First-principles data

compound & space group & method & result \\
\hline
Mn12P5 & I4/m & r²SCAN & magnetic moment per formula unit 4.61 μB \\
EuMn$_{2}$O$_{5}$ & Pbam & r2SCAN+U & total magnetic moment 13.00 μB per formula unit \\